Simulation summary

r2SCAN meta-GGA predicts that the (11-22) W2ReC3 surface (P-62c) has a surface energy of 3.82 J/m².